We ran r2SCAN+rVV10 on Tl3AsTe3 [R3m] and found that its conventional cell volume (hexagonal axes) is 704.1 Å³ and its number of formula units Z is 3.
When Ti<sub>5</sub>CuZn<sub>2</sub> [I4/mmm, no. 139] is calculated with r2SCAN, the conventional cell volume is 249.4 Å³ and the number of atoms in the cell is 16.
We ran HSE06+D3 on bismuth sulfobromide [P3m1, no. 156] and found that its conventional cell volume is 91.66 Å³, its number of formula units Z is 1 and its volume per atom is 30.55 Å³.
We ran r2SCAN on RuIr5 [Cmmm] and found that its conventional cell volume is 169.0 Å³ and its number of atoms in the cell is 12.
When Ta3C2 [R-3m] is calculated with r2SCAN, the conventional cell volume (hexagonal axes) is 190.8 Å³, the number of formula units Z is 3 and the volume per atom is 12.72 Å³.
When TmAsO<sub>4</sub> [I4<sub>1</sub>/amd, no. 141] is calculated with r2SCAN, the conventional cell volume is 301.7 Å³ and the number of formula units Z is 4.
We ran r2SCAN on rock-salt scandium phosphide and found that its conventional cell volume is 150.4 Å³ and its number of atoms in the cell is 8.
When cubic lutetium dihydride is calculated with PBE, the conventional cell volume (Z = 4) is 125.9 Å³.
When AgCu<sub>2</sub>SbSe<sub>4</sub> [I-42m, no. 121] is calculated with r2SCAN+rVV10, the conventional cell volume is 380.2 Å³ and the number of atoms in the cell is 16.
We ran r2SCAN+rVV10 on Al<sub>2</sub>SnSe<sub>4</sub> [Cccm, no. 66] and found that its conventional cell volume is 712.0 Å³ and its number of formula units Z is 4.
We ran rev-vdW-DF2 on PdIn<sub>2</sub>I<sub>8</sub> [C2/m, no. 12] and found that its conventional cell volume (22 atoms) is 912.1 Å³ and its volume per atom is 41.46 Å³.
We ran LDA on SnPb2Si [R3m] and found that its conventional cell volume (hexagonal axes) is 799.9 Å³ and its number of atoms in the cell is 24.
We ran BEEF-vdW on LiBaCl<sub>3</sub> [Ama2, no. 40] and found that its conventional cell volume is 545.6 Å³ and its number of formula units Z is 4.
When CaSc<sub>2</sub>Ge<sub>2</sub> [P4mm, no. 99] is calculated with PBE, the conventional cell volume is 152.5 Å³, the number of atoms in the cell is 5 and the volume per atom is 30.50 Å³.
When EuNiIn4 [Cmcm] is calculated with r2SCAN, the conventional cell volume is 544.6 Å³, the number of formula units Z is 4 and the volume per atom is 22.69 Å³.
We ran PBEsol on GeSi5 [P3m1] and found that its conventional cell volume (Z = 1) is 123.3 Å³.
When KRe<sub>2</sub>O<sub>4</sub>F<sub>7</sub> [P2/c, no. 13] is calculated with r2SCAN+rVV10, the conventional cell volume is 383.0 Å³ and the number of formula units Z is 2.
We ran PBEsol+D3(BJ)-ATM on Na<sub>4</sub>SiGeO<sub>6</sub> [Cm, no. 8] and found that its conventional cell volume (24 atoms) is 312.2 Å³.
When inverse Heusler Ti<sub>2</sub>CoGe is calculated with WC, the conventional cell volume (16 atoms) is 219.8 Å³.
We ran MACE-MPA-0 (machine-learned potential) on SrMnS<sub>3</sub> [P6<sub>3</sub>mc, no. 186] and found that its conventional cell volume is 207.9 Å³, its number of atoms in the cell is 10 and its volume per atom is 20.79 Å³.
When ScCu<sub>2</sub>Al [Fm-3m, no. 225] is calculated with r2SCAN, the conventional cell volume (Z = 4) is 233.6 Å³.
We ran r2SCAN on LaFeC<sub>2</sub> [Cc, no. 9] and found that its conventional cell volume is 222.7 Å³, its number of formula units Z is 4 and its volume per atom is 13.92 Å³.
We ran LDA on PdTl<sub>2</sub>F<sub>6</sub> [P-3m1, no. 164] and found that its conventional cell volume is 128.6 Å³ and its number of formula units Z is 1.
When InAl<sub>4</sub>As<sub>4</sub>Sb [I-4m2, no. 119] is calculated with GFN1-xTB (tight binding), the conventional cell volume is 463.8 Å³ and the number of atoms in the cell is 20.